With DFT (r2SCAN), we obtain for LiScW2O8 (space group C2/c) a hole effective mass at 2 degrees from the direction perpendicular to the ab plane of 2.6 m_e, a hole effective mass along the b axis of 5.8 m_e and a hole effective mass at 2° from the a axis of 7.9 m_e.
With r2SCAN + SOC, we obtain for CsLi2(SH)3 (space group P21/m) a valence-band spin splitting of 0.00 meV, a spin-splitting parameter α of the valence band of 0.00 eV Å, a spin splitting of the conduction band of 0.00 meV and a linear spin-splitting coefficient of the conduction band of 0.00 eV Å.
Calculations on C9H6O4 (space group P21/c) with r2SCAN+rVV10 yield an effective mass of electrons of 8.20 m_e.
Calculations on TaAl3 on ZnO(10-10) with DFT (r2SCAN) yield an interfacial energy per unit area (γ_int) of -2.28 J/m^2.
With r2SCAN+rVV10, we obtain for a film of Im-3m W(111) on Pnma ZrPtGe(001) a work of separation (WoS) of 4.43 J/m^2, a smallest cross-interface atomic separation of 2.61 angstrom and a contact potential difference (CPD) of -0.500 eV.
With DFT (r2SCAN), we obtain for AgInSe2 (space group Imma) an average DOS within approximately ±0.4 eV of the Fermi level of 0.248 states/eV per atom and an E − E(R-3m ordering) of 28.07 meV atom⁻¹.
With DFT (r2SCAN), we obtain for an oxygen vacancy defect in amorphous lanthanum-oxygen (40 at.% La and 60 at.% O) (mean of the individual site values) (remark: the same calculation in HSE06 failed its lab check; a learned potential made the glass) a (2+/1+) CTL above the VBM of 2.80 eV, a (1+/0) CTL above the VBM of 3.32 eV and a (0/2−) CTL above the VBM of 3.59 eV.
Calculations on CaLaIn(11-20) (space group P63/mmc) with DFT (r2SCAN) yield a surface energy σ of 0.91 J/m^2.
Calculations on Sc3InS (space group Pm-3m) with DFT (r2SCAN) yield an intraband plasma frequency of 2.89 eV, a r.m.s. Fermi speed of 3.81 ×10⁵ m/s and a resistivity–mean free path product (ρλ) of 23.0 ×10⁻¹⁶ Ω m².
With HSEsol, we obtain for SnHgS2(10-10) (space group P-3m1) (12.6 Å thick) a calculated band gap of 0.56 eV.
With r2SCAN + SOC, we obtain for Pb3SnTe4 (space group Pm-3m) (remark: The undoped crystal's own electrons and holes change the coefficient by 10 μV/K or more up to 10¹⁹ per cm³ at 300 K, up to 10²⁰ at 600 K and up to 10²⁰ at 900 K, and the second set's often at heavier doping and lower temperature too. Those values, of which some even have their sign reversed, hang on the overlap, and on giving electrons and holes the same relaxation time. r2SCAN can close a real gap. HSE06 gives these bands no gap) an undoped Seebeck coefficient at room temperature of 2 uV/K, an undoped Seebeck coefficient at 600 K of -31 uV/K and an undoped Seebeck coefficient at 900 K of -26 uV/K.
Calculations on C24H14O4 (space group P-1) with r2SCAN + SOC yield a r2SCAN Eg w/ SOC of 2.44 eV.
Calculations on HfNb2Pd5Pt4 (space group I4/mmm) with DFT (r2SCAN) yield an average imaginary part of the interband relative permittivity (800–2500 nm) of 22.
Calculations on NiCu2Al(100) (space group I4/mmm) (7.0 Å thick) with DFT-LDA (remark: doubtful: it includes the strain energy of another functional's geometry) yield a surface energy σ of 2.15 J/m^2.
With DFT (r2SCAN), we obtain for Pd8Ga2Bi (space group C2/m) an intraband plasma frequency of 4.84 eV, a r.m.s. Fermi speed of 5.72 ×10⁵ m/s, a resistivity–mean free path product (ρλ) of 13.6 ×10⁻¹⁶ Ω m², a lowest plasma frequency ωp of 4.30 eV, a largest principal plasma frequency of 5.49 eV and a ρλ product along the best axis of 11.4 ×10⁻¹⁶ Ω m².
With DFT (r2SCAN), we obtain for ordered Cd0.2Hg0.6Mg0.2Te (space group R3m) (remark: doubtful: the gap is so narrow that the bands may be crossed or inverted) a calculated direct band gap of 0.121 eV.
Calculations on Sr2CaIrO6 (space group I4/m) with DFT (r2SCAN) yield a me* (DOS) of 1.7 m_e, an effective DOS Nc (T = 300 K) of 5.5e+19 cm⁻³, a splitting between the lowest CB and the next like-spin CB of 0.37 eV, a hole effective mass of 4.8 m_e, a density of states effective mass of holes of 7.5 m_e and a hole effective density of states (Nv) at room temperature of 5.1e+20 cm⁻³.
Calculations on Mg2KGaS4 (space group I-42m) with hybrid DFT (HSE06) yield a calculated direct band gap of 3.837 eV.
Calculations on KV2(P2O7)2 (space group P-1) with r2SCAN+U yield a local magnetic moment on V of 1.21 Bohr magnetons.
With r2SCAN+rVV10 with HSE06 band edges, we obtain for an iodine atom occupying a tellurium lattice site in BaAl2Te4 (space group P4/nbm) (remark: further charges may be stable) a N_unpaired (q = +1) of 0.00 and a N_unpaired (q = 0) of 1.
Calculations on ZnBr2 (space group I41/acd) with r2SCAN+rVV10 yield an E_form of -1.01 eV/atom. Experiment gives it a formation enthalpy of -76 kcal/mol.
Calculations on a mercury-on-selenium antisite defect in cinnabar-type HgSe with r2SCAN+rVV10 with HSE06 band edges yield a N_unpaired (q = +2) of 0.00, a N_unpaired (q = +1) of 1 and a N_unpaired (q = 0) of 0.00.
With MACE-MPA-0 (machine-learned potential), we obtain for Co2AlSi (space group Fm-3m) a wavenumber of the lowest-lying optical phonon at the Brillouin zone centre (negative if imaginary) of 234.6 1/cm.
Calculations on amorphous Al0.5Si0.2Hf0.18La0.12O1.69 with r2SCAN+rVV10 (remark: a learned potential made the glass) yield a ρ of 4.871 g/cm³, an elastic modulus of 122.121 GPa, a ⟨CN_cation⟩ of 5.126, an average bond length d_avg of 1.973 angstrom and a formation energy relative to the pure elements of -3.346 eV/atom.
Calculations on MgPb2SnTe2S2 (space group P2/m) with DFT (r2SCAN) yield a highest phonon frequency at q = 0 for the cell used in the calculation of 235.7 1/cm.
With r2SCAN+rVV10, we obtain for ordered ZnTe0.8S0.2 (space group Imm2) a me* along a of 0.15 m_e, an electron effective mass along c of 0.15 m_e and a me*[010] of 0.16 m_e.
Calculations on Ni2GaO4 (space group Fd-3m) with r2SCAN+U yield a principal EFG component Vzz at the Ni site of -0.13 ×10²¹ V/m², an asymmetry parameter η of the Ni EFG tensor of 0.00, an absolute value of the nuclear quadrupole coupling constant of nickel of 0.491 MHz, a highest nuclear quadrupole resonance frequency of nickel of 0.245 MHz, a principal EFG component Vzz at the Ga site of 0.00 ×10²¹ V/m² and a principal EFG component Vzz at the O site of 3.49 ×10²¹ V/m².
Calculations on Hf4ZnGeC2 (space group P-6m2) with DFT (r2SCAN) yield an average imaginary part of the interband relative permittivity (800–2500 nm) of 38.
With r2SCAN+rVV10, we obtain for Tl2Ac2HfS6 (space group C2/m) an E(VB) − E(VB−1) of 0.78 eV.
Calculations on LiAlTe2 (space group I-42d) with an independent-particle absorption spectrum (r2SCAN, shifted to HSE06's gap) yield a calculated absorption onset offset E_onset − Eg of 0.56 eV, a double refraction for 589 nm light of 0.025 and an index of refraction n for 589 nm light of 2.56.
Calculations on Zn4Ga (space group C2/m) with DFT (r2SCAN) yield a L* (CIELAB colour) of 90, an a* value of 1, a color parameter b* of -1 and a colour coordinate C* (CIELAB) of 1.
Calculations on TaNbN2 (space group P63mc) with DFT (r2SCAN) yield a mass density of 11.64 g/cm³, a cohesive energy of the solid of 7.32 eV/atom and a DOS at the Fermi level of 0.097 per eV per atom.